DFT results

| crystal | space group | system | method | result |
|---|---|---|---|---|
| La₂Rh₃Ni | R-3m, rhombohedral | - | PBEsol+DMFT | Sommerfeld constant 9.936 mJ/(mol K²) |
| Sc₃Ni₂Zn₃ | P-62m, hexagonal | - | DFT-r2SCAN | energy above the hull (EAH) 45 meV/atom; cohesive energy E_c 3.64 eV per atom; DOS at the Fermi level 0.64 per eV per atom; bare linear specific-heat coefficient γ_b 12.16 mJ/(mol K²); D_calc 5.65 g/cc |
| delafossite PtCoO₂ | - | - | DFT-PBEsol | frequency of the lowest Γ-point optical mode (negative values denote imaginary frequencies) 161.1 cm⁻¹; mean linear expansion coefficient α at 300 K 5.440 ppm/°C; linear thermal expansivity normal to the c-axis at 300 K 6.152 ppm/°C; linear thermal expansion coefficient parallel to the c axis at 300 K 4.018 ppm/°C; thermodynamic Grüneisen parameter γ_th at 300 K 1.463; heat capacity at constant pressure (300 K) 71.52 J/(mol K) |
| HfVMo₂N₄ | P3m1, trigonal | +1% biaxial strain in the (0001) plane | PBEsol+DMFT | Sommerfeld constant 16.896 mJ/(mol K²) |